DFT results

At the r²SCAN level, Cu1 Ga1 Nb1 Zn1 in Pmmm shows a Drude plasma frequency of 4.45 eV, a v_F,rms of 5.44 ×10⁵ m/s, a ρ_0 × λ of 14.9 ×10⁻¹⁶ Ω m², a minimum plasma frequency of 3.91 eV, a largest principal plasma frequency of 4.76 eV and a ρλ product along the best axis of 12.5 ×10⁻¹⁶ Ω m².
According to r²SCAN, Ac1 In1 O6 Te1 in P3̄1c has a minimum Te–O interatomic distance of 1.93 Å, a minimum In–O interatomic distance of 2.16 Å and a minimum Ac–O interatomic distance of 2.54 Å.